Computed values

ZrTi2Fe2Rh3Sn3 (P3m1) by r2SCAN+DMFT at 600 K with a fixed double counting, paramagnetic => DMFT-calculated electronic gap of the paramagnet 0.0 eV, maximum instantaneous local moment along a single axis (DMFT) 1.90 μ_B, largest PM-state long-lived site magnetic moment along one axis calculated with DMFT 1.05 μ_B
rhombohedral Ba<sub>7</sub>Ru<sub>3</sub>Nb<sub>4</sub>O<sub>21</sub> (R3), double counting: following, bands: pbesol, kelvin: 600 by PBEsol+DMFT at 600 K, paramagnetic => DMFT-calculated electronic gap of the paramagnet 0.0 eV, mass renormalisation factor within DMFT 1.93, DMFT-calculated electronic heat capacity coefficient per f.u. 116.6 mJ/(mol K²), largest PM-state long-lived site magnetic moment along one axis calculated with DMFT 0.50 μ_B, maximum instantaneous local moment along a single axis (DMFT) 1.38 μ_B
ScVN2 (Fd-3m), double counting: following, bands: r2scan, kelvin: 600 by r2SCAN+DMFT at 600 K, paramagnetic => DMFT-calculated electronic gap of the paramagnet 0.0 eV, largest PM-state long-lived site magnetic moment along one axis calculated with DMFT 0.54 μ_B, maximum instantaneous local moment along a single axis (DMFT) 1.77 μ_B
orthorhombic MoMn<sub>2</sub>GeC (Cmcm), double counting: fixed, bands: r2scan, kelvin: 600 by r2SCAN+DMFT at 600 K with a fixed double counting, paramagnetic => DMFT-calculated electronic gap of the paramagnet 0.0 eV, long-time μ<sub>loc</sub> (DMFT) 2.15 μ_B, DMFT instantaneous local magnetic moment 2.76 μ_B
orthorhombic Y<sub>3</sub>FeC (Cmcm), double counting: fixed, bands: pbesol, kelvin: 600 by PBEsol+DMFT at 600 K with a fixed double counting, paramagnetic => DMFT-calculated electronic gap of the paramagnet 0.0 eV, mass renormalisation factor within DMFT 1.32, DMFT-calculated electronic heat capacity coefficient per f.u. 18.4 mJ/(mol K²), largest PM-state long-lived site magnetic moment along one axis calculated with DMFT 0.75 μ_B, maximum instantaneous local moment along a single axis (DMFT) 1.93 μ_B
Cr<sub>2</sub>GaN MAX phase, double counting: following, bands: pbesol, kelvin: 600 by PBEsol+DMFT at 600 K, paramagnetic => DMFT-calculated electronic gap of the paramagnet 0.0 eV, mass renormalisation factor within DMFT 2.02, DMFT-calculated electronic heat capacity coefficient per f.u. 21.9 mJ/(mol K²), largest PM-state long-lived site magnetic moment along one axis calculated with DMFT 0.90 μ_B, maximum instantaneous local moment along a single axis (DMFT) 2.19 μ_B
hexagonal Mn<sub>3</sub>Sn (P6<sub>3</sub>/mmc) by PBEsol+DMFT at 600 K with a fixed double counting, paramagnetic => DMFT-calculated electronic gap of the paramagnet 0.0 eV, maximum instantaneous local moment along a single axis (DMFT) 3.62 μ_B, largest PM-state long-lived site magnetic moment along one axis calculated with DMFT 3.50 μ_B; vs observed: band gap 0 eV (a metal, no gap)
rhombohedral NbCr<sub>4</sub>C<sub>2</sub>N (R-3m), double counting: fixed, bands: pbesol, kelvin: 600 by PBEsol+DMFT at 600 K with a fixed double counting, paramagnetic => DMFT-calculated electronic gap of the paramagnet 0.0 eV, largest PM-state long-lived site magnetic moment along one axis calculated with DMFT 2.53 μ_B, maximum instantaneous local moment along a single axis (DMFT) 3.05 μ_B
tetragonal Cr<sub>5</sub>Si<sub>3</sub> (I4/mcm), double counting: fixed, bands: pbesol, kelvin: 600 by PBEsol+DMFT at 600 K with a fixed double counting, paramagnetic => DMFT-calculated electronic gap of the paramagnet 0.0 eV, mass renormalisation factor within DMFT 1.65, DMFT-calculated electronic heat capacity coefficient per f.u. 29.1 mJ/(mol K²), largest PM-state long-lived site magnetic moment along one axis calculated with DMFT 0.64 μ_B, maximum instantaneous local moment along a single axis (DMFT) 2.13 μ_B; vs observed: Cr5Si3 (I4/mcm): band gap 0 eV (metallic, no gap)
tetragonal Fe<sub>4</sub>CoSiB<sub>2</sub> (I4/mcm) by r2SCAN+DMFT at 600 K with a fixed double counting, paramagnetic => DMFT-calculated electronic gap of the paramagnet 0.0 eV, maximum instantaneous local moment along a single axis (DMFT) 1.86 μ_B, largest PM-state long-lived site magnetic moment along one axis calculated with DMFT 0.75 μ_B
tetragonal Ni<sub>4</sub>Pd<sub>3</sub>Cu (P4mm) by PBEsol+DMFT at 600 K with a fixed double counting, paramagnetic => DMFT-calculated electronic gap of the paramagnet 0.0 eV, mass renormalisation factor within DMFT 2.14, DMFT-calculated electronic heat capacity coefficient per f.u. 126.0 mJ/(mol K²), maximum instantaneous local moment along a single axis (DMFT) 1.06 μ_B, largest PM-state long-lived site magnetic moment along one axis calculated with DMFT 0.45 μ_B
MnFe4Ga (P3m1), double counting: fixed, bands: pbesol, kelvin: 600 by PBEsol+DMFT at 600 K with a fixed double counting, paramagnetic => DMFT-calculated electronic gap of the paramagnet 0.0 eV, largest PM-state long-lived site magnetic moment along one axis calculated with DMFT 2.94 μ_B, maximum instantaneous local moment along a single axis (DMFT) 3.25 μ_B